Computed values

Within HSE06, a F dopant on a S site in bismuthinite (Bi₂S₃) (Pnma, orthorhombic) (4c site (0.21, 0.25, 0.31)) (remark: further charges may be stable) is found to have a charge-state transition level (+/-) referenced to the VBM of 1.94 eV and a charge-state transition level (+/-) under the CBM of 0.04 eV.
SnP (P4/mmm, tetragonal) was studied in r2SCAN, where its R(450 nm) equals 71 %, its R(550 nm) equals 63 %, its R(633 nm) equals 61 % and its R(650 nm) equals 60 %.
Au₆InGe₂ (C2/m, monoclinic) was studied in r2SCAN, where its average Bader volume of Au equals 21.4 Å^3, its average Bader volume of In equals 18.2 Å^3 and its average Bader volume of Ge equals 15.8 Å^3.
C₁₅H₁₂BF₄N₃O (P1̄, triclinic) was studied in r2SCAN+rVV10, where its C 2p electron count per atom (filled states) equals 2.7, its DOS-weighted average of E − E_VBM over occupied C 2p states equals -4.94 eV, its H 1s electron count per atom (filled states) equals 0.6, its DOS-weighted average of E − E_VBM over occupied H 1s states equals -6.12 eV, its B 2p electron count per atom (filled states) equals 0.8 and its DOS-weighted average of E − E_VBM over occupied B 2p states equals -6.49 eV.
Within r2SCAN+rVV10 shifted to the HSE06 gap, C₆H₂N₁₀O₁₀ (P2₁/c, monoclinic) is found to have a refractive index at 589 nm in a direction 45° from the a axis of 1.74, a real part of the refractive index for E ∥ b at 589 nm of 1.80 and a refractive index at 589 nm at 16° to the c axis of 1.94.
Within PET-OMAD-S (machine-learned potential), La₂RhPt₃Sn₄ (P4̄m2, tetragonal) is found to have a ΔEf of -0.85 eV per atom.
RbScCdF₆ (P312, trigonal) was studied in PET-MAD-S 1.6 (machine-learned potential), where its min. optical phonon freq. at Γ (imag. as negative) equals 74.87 cm-1.
Within r2SCAN, CaMg₄Si₃ (P4/mmm, tetragonal) is found to have a R(450 nm) of 53 %, a R(550 nm) of 50 %, a R(633 nm) of 47 % and a R(650 nm) of 46 %.
Within HSE06, Rb₄CdSb₂ (R3̄m, rhombohedral) is found to have a theoretical Eg^dir of 1.40 eV, a theoretical Eg (with SOC) of 1.22 eV and a theoretical smallest same-k valence-to-conduction gap with SOC of 1.22 eV.
Within r2SCAN, CrTi₂Te₄ (C2/m, monoclinic) is found to have an atomic volume of 25.3 Å^3/atom.
NbFe₄Ru (F4̄3m, cubic) was studied in r2SCAN, where its Nb 4d projected DOS at the Fermi level (states/eV per Nb atom) equals 0.85, its Fe 3d projected DOS at the Fermi level (states/eV per Fe atom) equals 0.63 and its Ru 4d projected DOS at the Fermi level (states/eV per Ru atom) equals 0.83.
Within r2SCAN, a defect pair of a C dopant on a B site and a C dopant on a B site in BN (F4̄3m, cubic) (remark: some electrons of C_B–C_B(-4) may be the host's own; C_B–C_B(-4) may not be converged) is found to have a metastable charge-state transition level (3-/4-) referenced to the VBM of 4.53 eV.
Within r2SCAN+rVV10, AgVP₂S₆ (P2/c, monoclinic) (remark: without LO-TO splitting) is found to have a highest Γ-point phonon frequency of 653 cm-1.
Within r2SCAN, CsCaPdF₆ (Imma, orthorhombic) is found to have an electric field gradient (EFG) Vzz at cesium nuclei of -0.63 ×10²¹ V/m², an asymmetry parameter of the electric field gradient at Cs of 0.65, a Cs quadrupolar coupling magnitude of 0.052 MHz, a highest zero-field quadrupole resonance frequency of the Cs nuclei of 0.011 MHz, an electric field gradient (EFG) Vzz at calcium nuclei of -5.27 ×10²¹ V/m² and an asymmetry parameter of the electric field gradient at Ca of 0.47.
Ti3Mo3Ru7 (R3m) was studied in r2SCAN, where its a equals 5.058 Å and its cell parameter along the c axis equals 26.46 Å.
HfTi2C3 (P-3m1) was studied in r2SCAN, where its D(EF) with spin-orbit interaction equals 0.13 per eV per atom and its cohesive energy including spin-orbit coupling equals 7.33 eV per atom.
Within MS1, As₂Ir₂O₇ (Fd3̄m, cubic) is found to have a density of electronic states g(E) within roughly 0.4 eV on either side of the Fermi level of 0.319 states/eV per atom.
Within PBEsol, La₂OsRu₂Ni (C2/m, monoclinic) is found to have a density of electronic states g(E) within roughly 0.2 eV on either side of the Fermi level of 0.679 states/eV per atom.
WOTe7Br5 (Pcca) was studied in r2SCAN+rVV10, where its first-neighbor distance r(W–O) equals 1.75 Å, its first-neighbor distance r(W–Br) equals 2.51 Å, its nearest-neighbour Te–Te distance equals 2.76 Å and its first-neighbor distance r(Te–Br) equals 3.27 Å.
In₆P₂AsSb₃ (P3m1, trigonal) was studied in LDA, where its ΔEf equals -0.11 eV per atom.
The neutral Se vacancy (next to 2 Mg, 3 Na and 1 Zr) in Na₂MgZrSe₄ (P2/m, monoclinic) (32-atom supercell, referenced to the pure elements) was studied in HSE06 (remark: doubtful: it includes the strain energy of another functional's geometry), where its formation energy equals 3.24 eV.
Within r2SCAN+rVV10, the tungsten(110)/1L gallium(II) sulfide contact is found to have an energy per unit area to separate the interface into unrelaxed slabs of 1.15 J m-2, an interlayer distance of 2.38 Å, a work function Φ of the contact of 5.04 eV and a vacuum-level shift ΔE_vac upon sheet adsorption of -0.781 eV.
Within r2SCAN+SOC, Ti₅W₄ (P3̄m1, trigonal) is found to have an atomic volume of 16.2 Å^3/atom.
A (110)-oriented surface of CoB (Pnma, orthorhombic) (3.9 Å thick layer) was studied in PBEsol+SOC, where its surface energy σ equals 3.07 J m-2.